Simulation summary

At the PBEsol level, a substitutional Cd impurity at the In site (6-fold site) in barium indium oxide (Ba₂In₂O₅) (Pmm2) (25% Cd) shows a calculated E_LUMO − E_HOMO of 0.000 eV.

At the AM05 level, neutral H at an interstitial site in SnSi₆ (C2/m) (42-atom cell) shows a calculated E_LUMO − E_HOMO of 0.000 eV.